Calculated properties

## zinc-blende CdTe, nitrogen diffusing interstitially, neutral, unpaired electrons: 1
HSE06 hybrid DFT results
remark: The search reached its limit of time before it had tried every likely hop, so a lower path is likelier than usual; this method missed its lab check
barrier to long-range migration in 3D: 0.96 eV

## 3C-SiC, tin diffusing interstitially, +2 charge state
HSE06 hybrid DFT results
remark: The final single points moved r2SCAN's barrier by +0.29 eV, so it depends on the k-points, or on which electronic state a run finds; In r2SCAN another form that isn't compact lies up to 0.3 eV below the one that the barrier counts from; At the lowest form or the saddle a carrier is only weakly bound, and spreads over much of the supercell; At the highest saddle the closed shell isn't the lowest electronic state; r2SCAN's value in the smaller cell, where this and the later corrections are taken, differs from the larger cell's by 0.20 eV; this method missed its lab check
barrier to long-range migration in 3D: 4.15 eV

## CaNi₂FeP₃O₁₂ (space group Imma, orthorhombic), calcium diffusing interstitially, ion charge: 2, path: the easiest
r2SCAN+U on a learned potential's paths results
migration barrier E_m: 0.24 eV

## MoLaO₄ (space group C2/c, monoclinic), migration of the lanthanum vacancy, ion charge: 3, path: the easiest
r2SCAN+U on a learned potential's paths results
migration barrier E_m: 2.05 eV

## wurtzite AlN, hafnium diffusing interstitially, +2 charge state
r2SCAN meta-GGA results
(0 0 1) in-plane migration barrier: 2.44 eV
upper bound to the energy barrier for migration in three dimensions: 2.53 eV

## GaN, Si migration by the vacancy mechanism, wurtzite, on Ga's site, paired with a vacancy of Ga, charge -2
RPA+ on HSE06's orbitals results
remark: this method missed its lab check
activation energy for migration in the (0 0 1) plane: 3.45 eV

## bulk 2H-WS₂, molybdenum diffusing interstitially, neutral
HSE06 hybrid DFT results
remark: r2SCAN's barrier changed by -0.24 eV from the smaller supercell to the larger, so it may not be converged in the cell's size; In r2SCAN, at the lowest form or the saddle, the supercell's whole layers have slid past each other by 0.3 Å, which one atom in a real crystal can't cause, so the real barrier may differ
(0 0 1) in-plane migration barrier: 0.55 eV

## zinc-blende BN, palladium diffusing interstitially, +2 charge state, unpaired electrons: 2
r2SCAN meta-GGA results
remark: If the spin changes on the way, to 0 unpaired electrons, the barrier in r2SCAN could be as low as 2.29 eV; In HSE06 the form with 0 unpaired electrons is 0.10 eV lower, and its own barrier is 2.36 eV
E_mig for 3D diffusion: 2.39 eV